DFT (r2SCAN) gives the palladium 3d core state in Au₃Pd₁₂Sb (No. 123) (reference: palladium, in space group 225) a core-level binding energy referenced to the Fermi level of 335.19 eV, a core-level shift (CLS) of 0.11 eV, an initial-state contribution to the binding energy shift of -0.18 eV and a screening correction to the initial-state core-level shift of 0.28 eV. DFT (r2SCAN) predicts that the boron 1s core state in B₂CoMo₂ (No. 71) (reference: ZrB2, in space group 191) has a core-level binding energy referenced to the Fermi level of 187.82 eV, a core-level shift (CLS) of -0.08 eV, an initial-state contribution to the binding energy shift of 0.13 eV and a screening correction to the initial-state core-level shift of -0.21 eV. DFT (r2SCAN) predicts that the calcium 2p core state in CaO₃Ru (No. 62) (reference: calcium, in space group 225) has a core-level binding energy referenced to the Fermi level of 345.11 eV, a core-level shift (CLS) of -1.09 eV, an initial-state contribution to the binding energy shift of -2.91 eV and a screening correction to the initial-state core-level shift of 1.81 eV. DFT (r2SCAN) predicts that the aluminum 2p core state in C40 Al₂W (reference: aluminium, in space group 225) has a core-level binding energy referenced to the Fermi level of 71.31 eV, a core-level shift (CLS) of -1.39 eV, an initial-state contribution to the binding energy shift of -1.63 eV and a screening correction to the initial-state core-level shift of 0.25 eV. DFT (r2SCAN) predicts that the niobium 3d core state in 3R-NbSe₂ (reference: niobium, in space group 229) has a core-level binding energy referenced to the Fermi level of 203.38 eV, a core-level shift (CLS) of 1.08 eV, an initial-state contribution to the binding energy shift of 1.36 eV and a screening correction to the initial-state core-level shift of -0.29 eV. DFT (r2SCAN) predicts that the Sc 2p core level of Heusler ScNi2Sn (Fm-3m) (reference: scandium, in space group 194) has a core-level binding energy referenced to the Fermi level of 398.42 eV, a core-level shift (CLS) of 0.12 eV, an initial-state contribution to the binding energy shift of -0.26 eV and a screening correction to the initial-state core-level shift of 0.38 eV. DFT (r2SCAN) predicts that the Au 4f core level of AuZn3 (Pm-3n) (reference: gold, in space group 225) has a core-level binding energy referenced to the Fermi level of 85.18 eV, a core-level shift (CLS) of 1.18 eV, an initial-state contribution to the binding energy shift of 1.24 eV and a screening correction to the initial-state core-level shift of -0.06 eV.